Calculations on Sr2ZnO3 (Immm) with MS-PBEl yield a formation energy of -2.2 eV atom⁻¹.